Computed values

Ac3Rh2Au2 in Cmmm, #65 was studied in DFT-r2SCAN, where its cell volume V equals 365.3 Å³ and its number of formula units Z equals 2. Cs3K2Au5 in R-3m, #166 was studied in DFT-r2SCAN, where its unit cell volume (hexagonal axes) equals 1078 Å³ and its number of formula units Z equals 3.